Simulation summary

L10 IrMn (P4/mmm), under uniaxial strain of +2.25% in the [001] direction, other dimensions fixed by HSE06 (remark: doubtful) => Γ-point frequency of the computational cell's topmost phonon branch 237.3 cm^-1, E_strain 4.292 meV/atom, stress along the uniaxial loading direction (positive for tension) 4.798 GPa
BaAg2SnSe3S (P1) by HSE06 + SOC => undoped conductivity σ divided by scattering time τ at 600 K 0.00018 ×10¹⁸ per Ω m s, undoped conductivity σ divided by scattering time τ at 900 K 0.0076 ×10¹⁸ per Ω m s
Pd3Au4Zn2 (Immm) by r2SCAN => PDOS(EF) of palladium 4d orbitals per eV per atom of Pd 0.23, PDOS(EF) of gold 5d orbitals per eV per atom of Au 0.095, PDOS(EF) of zinc 3d orbitals per eV per atom of Zn 0.006
hexagonal La2Ni3Ga6 (P-62m) by r2SCAN => ε″ (interband, 3 eV) 14, ε″ (interband, 5 eV) 9.0
monoclinic Rb2CaNpTe4 (P2/m) by r2SCAN+rVV10 => energy above the convex hull 40 meV/atom, cohesive energy (E_coh) 3.77 eV per atom, crystal density 5.25 g/cm³, formation energy per atom including spin-orbit coupling -1.423 eV per atom
CaNiN (P4/mmm), +1.6% uniaxial strain along [001], other dimensions held by r2SCAN => mean NN distance 2.030 angstrom, shortest Ca–X distance (X in the first shell) 2.522 angstrom, first-shell Ca bond distance (max.) 2.522 angstrom
Na2Te (Fm-3m) by r2SCAN+rVV10 and r2SCAN => αe 1.26, stabilisation energy of the electron polaron 30 meV, polaron effective mass m*p (electron) 0.30 m0, Fröhlich coupling constant α for holes 3.58, binding energy E_pol of a hole polaron 89 meV, m* (hole polaron) 4.8 m0
Na2IrTeO6 (R3) by HSE06 => computed minimum direct band gap 1.84 eV
triclinic Li2Cr2Si4O11 (P-1) by r2SCAN+U => energy above the convex hull 51 meV/atom, crystal density 3.16 g/cm³
tetragonal V2WRu3 (P4/mmm) by r2SCAN => intraband plasma frequency 4.64 eV, RMS Fermi velocity 3.75 ×10⁵ m/s, electrical resistivity times electron MFP 9.88 ×10⁻¹⁶ Ω m², ħω_p,min 2.41 eV, maximum plasma frequency 5.42 eV, resistivity × MFP along the best axis 7.34 ×10⁻¹⁶ Ω m²
orthorhombic La3GaGe (Pmmn) by r2SCAN => N(EF) 0.66 per eV per atom
rhombohedral RbLi2As (R-3m) by PBEsol+D3(BJ) => heat of formation -0.59 eV per atom
CaFePtSi2 (I-4m2) by PBEsol+DMFT => max. long-lived d moment (PM state) 0.333 μB, max. instantaneous d moment 1.735 μB, quasiparticle mass renormalisation 1.317
YHfSi (P4/nmm) by r2SCAN => optical absorption per unit volume of a small spherical particle in water between 400 and 700 nm 15 μm²/μm³, optical absorption per unit volume of a small spherical particle in water between 700 and 1350 nm 7.5 μm²/μm³
tetragonal Fe6CoAl (P4/mmm) by LDA => average volume per atom 10.8 Å3/atom
Sr2(OH)2ICl (P3m1) by HSE06 => computed minimum direct band gap 4.38 eV, computed band-gap energy (incl. SOC) 4.01 eV, computed direct gap Eg,dir with spin-orbit coupling included 4.01 eV
orthorhombic Pa4OsRh3 (Pmm2) by r2SCAN => real dielectric function ε1(633 nm) 6.2, dielectric loss factor ε″ at 633 nm wavelength 25
TiNb2C3 (P-3m1) by r2SCAN => heat of formation -0.77 eV per atom
Ag(001)/Pt-terminated PtCoO2(0001) (delafossite structure) by r2SCAN+rVV10 => work of separation 3.66 J/m^2, metal–substrate work of adhesion Wa (not exceeding 2σ_metal) 2.59 J/m^2, contact angle 0 °, interfacial separation 2.29 angstrom
monoclinic K2NpHfS4 (P2/m) by r2SCAN => Fermi-level density of states g(EF) in the presence of SOC 0.38 per eV per atom
tetragonal BaPtNiAs2 (I-4m2) by HSE06 => computed bandgap 0.00 eV
triclinic BiTeSe4 (P-1), ultrathin sheet, layer count 2 by rVV10 (remark: doubtful: the cells may differ in a second way, such as a distortion that only some of them made, so their differences needn't come from the stated change) => cleavage energy 0.47 J/m^2
triclinic AgZn3InS5 (P1), at a pressure of 1 GPa by PBEsol (remark: doubtful) => relative permittivity εr (electronic contribution, averaged over directions) 6.720, direction-averaged n(0) 2.592 [experiment: AgZn3InS5 (phase not stated) at ambient pressure: refractive index = 2.43 (at 639 nm, along c, 298 K)]
hexagonal Zr6PtSi2 (P-62m) by r2SCAN => Fermi-level density of states g(EF) in the presence of SOC 0.84 per eV per atom, E_coh (SOC) 6.08 eV per atom
tetragonal Co5SiB2 (I4/mcm) by r2SCAN => shear elastic modulus 103 GPa, E 271 GPa
rhombohedral GdOH (R-3m) by HSE06 => computed bandgap 3.62 eV
(0001)-oriented hexagonal YV6Sn6 surface (P6/mmm), terminated by half a layer of Sn, with Sn beneath by r2SCAN => Sn surface-atom displacement along the outward normal, referenced to the slab center 0.08 angstrom
double perovskite Ca2MgWO6, Ca-site Li (Li(Ca)) by r2SCAN with HSE06 band edges => photoluminescence linewidth at 300 K for recombination of a conduction-band electron with the defect in charge state 0 0.73 eV
orthorhombic YZn3Cu2 (Cmmm) by EV93 => DOS within ~0.2 eV of EF 0.487 states/eV per atom
tetragonal La4Pb2O (I4/mmm), under uniaxial strain of -2.4% in the [100] direction by PET-OMat-S (machine-learned potential) => average volume per atom 30.3 Å3/atom
SiSn (P-3m1), +2% uniaxial strain along [11-20], other dimensions held by SG4 => E_strain 3.701 meV/atom, stress along the uniaxial loading direction (positive for tension) 2.133 GPa
monoclinic Mg3ZnO4 (Cm), self-trapped electron polaron by r2SCAN (remark: no self-trapped carrier was found) => polaron binding energy 0.00 eV